First-principles data

- LaS contact to SiGe(110): r2SCAN interface energy 0.72 J m⁻²
- Ir2TaZr (#6): PBEsol (remark: without LO-TO splitting) highest-frequency Γ mode without LO–TO splitting 207 cm-1
- YbCsBr3 (#221): r²SCAN with spin–orbit coupling (remark: The undoped crystal's own electrons and holes change the coefficient by 10 μV/K or more up to 10¹⁸ per cm³ at 300 K, up to 10²⁰ at 600 K and up to 10²¹ at 900 K, and the second set's often at heavier doping and lower temperature too. Those values, of which some even have their sign reversed, hang on the gap, and on giving electrons and holes the same relaxation time. r2SCAN usually makes a gap too narrow. HSE06 gives these bands a gap of 2.36 eV; The holes are so heavy that they may hop rather than move in bands, which the calculation assumes) Seebeck coefficient S (undoped, DOS scattering, 300 K) -613 μV K⁻¹, Seebeck coefficient S (undoped, DOS scattering, 600 K) -244 μV K⁻¹, Seebeck coefficient S (undoped, DOS scattering, 900 K) -139 μV K⁻¹
- monoclinic Y4Al2O9, V_{Al}, Wyck. 4e, frac. coords 0.09 0.68 0.38, defect's lowest-energy growth limit: r²SCAN with HSE06 band edges midgap formation energy 2.88 eV
- TiSeS (#10): r²SCAN+rVV10 cell volume per atom 21 Å3/atom
- ordered Mg0.25Zn0.75Se0.75Te0.25 (#160): SOGGA harmonic average of the effective mass of holes over crystal directions 0.251 m₀
- RhIrCuW (#119): HSE06 formation energy per atom -0.2 eV atom⁻¹
- SbB3O6 (#5): r2SCAN mean optical dielectric constant 3.20, ⟨ε_static⟩ 9.5, mean energy ⟨ħω⟩ of the polar phonon modes 70 meV, ⟨ħω_ph⟩ 76 meV
- Ga5Mn2 (1 0 0) surface (#127): r2SCAN surface energy σ 1.0 J m⁻²
- rock-salt hafnium mononitride, copper dissolved at low concentration: r2SCAN (remark: it replaces Hf) solution energy at the solubility limit 2.16 eV, solute misfit volume -1.2 Å³ per solute atom
- PtY2Si (#38): r2SCAN electric field gradient Vzz at Si 1.38 ×10²¹ V/m², ηQ(Si) 0.73
- In3Ni2Ba2 (#12): r2SCAN shear elastic modulus 21.4 GPa, modulus of elasticity 56.2 GPa, transverse contraction ratio 0.31, calculated density 6.78 g/cm³, incompressibility K 48.4 GPa, universal elastic anisotropy index 0.85
- SnYGe (#63): r2SCAN shear elastic modulus 45.4 GPa, modulus of elasticity 112 GPa, transverse contraction ratio 0.24, calculated density 6.50 g/cm³, incompressibility K 68.1 GPa, universal elastic anisotropy index 0.61
- Fm-3m ZrO2(110) on P3121 AlPO4(10-10): r²SCAN+rVV10 with HSE06 band edges valence band offset ΔEv (positive if lower in the substrate) 1.95 eV, conduction band offset ΔEc (positive if lower in the substrate) -0.89 eV
- Cu3K3P2 (#166), for T = 300 K: r2SCAN lattice thermal conductivity along the a axis 1.2 W/(m·K), b-axis lattice thermal conductivity 1.2 W/(m·K), c-axis lattice thermal conductivity 1.1 W/(m·K)
- CsBaBr3 (R-3c): HSE06 cell volume per atom 47 Å3/atom
- CsCl-type cesium auride, holes in the valence band: r²SCAN with spin–orbit coupling Seebeck coefficient S at T = 300 K and doping concentration 1e+18 cm⁻³ 298 μV K⁻¹, Seebeck coefficient S at T = 300 K and doping concentration 1e+19 cm⁻³ 126 μV K⁻¹, Seebeck coefficient S at T = 300 K and doping concentration 1e+20 cm⁻³ 36 μV K⁻¹
- Ga2CuLiSe2S2 (#5), ε_biax = -1.2% in the (010) plane: HSE06 lowest zone-center optical phonon frequency (negative if imaginary) 74.93 cm-1
- rock-salt NaBr (Fm-3m): r²SCAN+rVV10 heat capacity per unit mass at constant volume and 298 K 0.470 J g⁻¹ K⁻¹
- PtZrHfS6 (#156): BEEF-vdW harmonic average of the effective mass of holes over crystal directions 1.807 m₀
- Rh2Ni3Nb3 (#47): r2SCAN N(EF) 0.81 per eV per atom
- AuLa4 (#87): r2SCAN electric field gradient Vzz at La 8.41 ×10²¹ V/m², magnitude of the La quadrupole coupling constant 41.9 MHz, highest zero-field quadrupole resonance frequency of the La nuclei 8.93 MHz
- C9H14AgN5S3 (#176): r²SCAN+rVV10 mean atoms-in-molecules (AIM) basin volume for Ag 19.6 Å³, mean atoms-in-molecules (AIM) basin volume for C 8.6 Å³, mean atoms-in-molecules (AIM) basin volume for N 14.6 Å³, mean atoms-in-molecules (AIM) basin volume for H 4.7 Å³, mean atoms-in-molecules (AIM) basin volume for S 25.4 Å³
- KCmO2 (#166): r2SCAN electric field gradient Vzz at K -2.97 ×10²¹ V/m², ηQ(K) 0.00, magnitude of the K quadrupole coupling constant 4.34 MHz, highest zero-field quadrupole resonance frequency of the K nuclei 2.17 MHz, electric field gradient Vzz at O 0.192 ×10²¹ V/m², ηQ(O) 0.07
- ordered BaSe0.8S0.2 (#71), holes in the valence band: r²SCAN with spin–orbit coupling Seebeck coefficient S at T = 600 K and doping concentration 1e+18 cm⁻³ 670 μV K⁻¹, Seebeck coefficient S at T = 600 K and doping concentration 1e+19 cm⁻³ 472 μV K⁻¹, Seebeck coefficient S at T = 600 K and doping concentration 1e+20 cm⁻³ 281 μV K⁻¹, Seebeck coefficient S at T = 600 K and doping concentration 1e+21 cm⁻³ 128 μV K⁻¹
- CrAgO4 (#2), start: r²SCAN: spin-polarised G0W0 from r²SCAN E(lowest empty d) − E_CBM (G0W0, r2SCAN starting point) 0.00 eV
- TaSc5 (#38): r2SCAN formation energy per atom 0.1 eV atom⁻¹
- InCoFe (#107): PBEsol formation energy per atom 0.1 eV atom⁻¹
- Pb2O2H2BrCl (#8): r²SCAN with spin–orbit coupling spin splitting of the valence band 100 meV, conduction-band spin splitting Δc 18 meV
- ZnMg2N2 (#139), for T = 300 K: r2SCAN cutoff frequency for 50% of the phonon heat transport 97 cm-1, cutoff frequency for 90% of the phonon heat transport 309 cm-1
- MgV2P2O8 (#15): r²SCAN+U shifted to the HSE06 gap direct-transition absorption onset at α = 1 × 10⁴ cm⁻¹ 3.58 eV, calculated excess of the optical onset over the energy gap 0.40 eV, direct-transition absorption onset at α = 10 × 10⁴ cm⁻¹ 5.90 eV, α_direct at λ = 589 nm 0.00 per μm, theoretical maximum power conversion efficiency of a 0.5 μm thick solar cell from direct absorption 0.5 %
- PdCoGe4 (#166): HSE06 electronic density of states near the Fermi level (within about 0.2 eV) 0.231 states/eV per atom, Voigt–Reuss–Hill shear modulus 41.16 GPa, isotropic Young's modulus in the Voigt–Reuss–Hill (VRH) scheme 110.9 GPa, elastic stiffness coefficient c11 180.2 GPa, elastic stiffness coefficient c12 102.3 GPa, elastic stiffness coefficient c13 92.36 GPa